Calculated properties

formula  symmetry  method  rms Fermi velocity [×10⁵ m/s]
AcRhSbO₆  No. 163  r2SCAN  0.61